Computed values

Hf2TeSe (space group Pmc2_1, orthorhombic) by MACE-MPA-0 (machine-learned potential) (remark: doubtful: it relaxed to a cell whose proportions differ from the given one's by over 8%) -> conventional cell volume 176.1 Å³, number of formula units Z 2, volume per atom 22.02 Å³
Ca3CdO4 (space group Cmmm, orthorhombic) by r²SCAN -> conventional cell volume (Z = 2) 216.6 Å³
CoCuAl2 (space group P4/mmm, tetragonal) by OFR2 -> conventional cell volume 47.74 Å³, number of formula units Z 1, volume per atom 11.94 Å³
BaCaZnBi2 (space group Cmc2_1, orthorhombic) by GGA-PBEsol -> conventional cell volume (Z = 4) 643.0 Å³
BaIn2P (space group P4/nmm, tetragonal) by r²SCAN -> conventional cell volume 255.4 Å³, number of formula units Z 2
naquite (iron monosilicide) by revTPSS -> conventional cell volume 84.96 Å³, number of atoms in the cell 8
MnFeOF5 (space group P1, triclinic) by r2SCAN+rVV10 -> conventional cell volume (Z = 1) 89.20 Å³
Zr3CdC (space group Pm-3m) by r2SCAN+rVV10 -> conventional cell volume (5 atoms) 94.56 Å³, volume per atom 18.91 Å³
ordered Hf2TiSi0.5Ge1.5 (space group Amm2, orthorhombic) by HISS -> conventional cell volume 350.3 Å³, number of atoms in the cell 20
Ag4Au4Ga2Sb (space group C2/m, monoclinic) by GGA-PBEsol -> conventional cell volume 383.9 Å³, number of atoms in the cell 22
BaGe2 (barium digermanide) (space group P6/mmm, hexagonal) by PBEsol+SOC -> conventional cell volume 82.10 Å³, number of formula units Z 1, volume per atom 27.37 Å³
Nb6C5N (space group C2/m, monoclinic) by r²SCAN -> conventional cell volume (Z = 2) 268.6 Å³